Formula, Symmetry, Functional, Result
Mg17Hg12, "I-43m, #217", DFT-r2SCAN, net moment per formula unit 0.00 μB
La6HfO12, "R-3, #148", DFT-r2SCAN, magnetic moment 2.00 μB/formula unit